DFT results

When orthorhombic Ti5VAg8 (space group Cmmm) (-2.4% (001) biaxial strain) is calculated with DFT (PBEsol) (remark: not the ground state), the longest distance from Ti to its first shell of neighbours is 3.260 Å and the strain normal to the (001) plane is 1.432 %.